First-principles data

Task: estimate the DFT (PBE) result for alpha-Zr$_{2}$N$_{2}$S ((0001)-plane biaxial strain: +1%).
Answer: calculated minimum direct band gap 1.542 eV

Q: What does HSE06@PBE give for brucite (MgH$_{2}$O$_{2}$) (at 6 GPa)?
A: The calculated minimum direct band gap is 7.005 eV.